DFT results

monoclinic Cu₅Au₅Al₂ (C2/m, no. 12) | r2SCAN meta-GGA | B_0 150 GPa
rhombohedral Dy₅Co₂B₆ (R3̄m, no. 166) | r2SCAN meta-GGA | B_0 106 GPa
rhombohedral Co₃Ni₂ (R3̄m, no. 166) | r2SCAN meta-GGA | B_0 224 GPa
trigonal HfNb₃V₈ (P3m1, no. 156) | r2SCAN meta-GGA | B_0 184 GPa
monoclinic NaFeGe₂O₆ (C2/c, no. 15) | r²SCAN+U | B_0 90 GPa
Sc3Mn4Ge4 (Immm) | r2SCAN meta-GGA | B_0 92 GPa
orthorhombic PbZrO₃ (Imma, no. 74) | DFT (PBEsol) | B_0 163 GPa; vs experiment: PbZrO3 (orthorhombic (I), Pbam): bulk modulus 154 GPa (K0' fixed at 4, Birch-Murnaghan fit, X-ray diffraction)
tetragonal CsSn₂Cl₅ (I4/mcm, no. 140) | r²SCAN+rVV10 | B_0 16 GPa
orthorhombic GdSi (Pnma, no. 62) | r2SCAN meta-GGA | B_0 89 GPa
orthorhombic ordered GaP₀.₄As₀.₆ (Imm2, no. 44) | DFT (PBEsol) | B_0 75 GPa
tetragonal Y₄ScSe₅ (I4/m, no. 87) | r2SCAN meta-GGA | B_0 84 GPa
cubic MgZrIrAl (F4̄3m, no. 216) | MACE-MPA-0 (machine-learned potential) | B_0 158 GPa